DFT results

Compound  Symmetry  Functional  Remark  Mixing energy relative to HfWN$_2$ and HfMoN$_2$ in the P$\bar{6}$m2 structure [meV per atom]
Hf$_3$MoW$_2$N$_6$  R32, No. 155  r2SCAN+SOC  doubtful: the cell and its end members may not have kept one structure  -7.635